[r2SCAN+SOC] Mn1 S3 Tl1 V1 (space group Cmcm, #63): m_L(V) with the spin axis along [−0.24 1 0.02] = -0.024 μB
[r2SCAN+SOC] Co2 Hf1 Zn1 (space group Fm-3m, #225): orbital moment μ_L of Co for spins parallel to the c axis = 0.061 μB, m_orb(Co) for M ∥ a = 0.046 μB